At the PET-OMat-S (machine-learned potential) level, Fe<sub>8</sub>Pt (No. 139) shows a unit cell volume of 220.6 Å³ and a number of formula units Z of 2.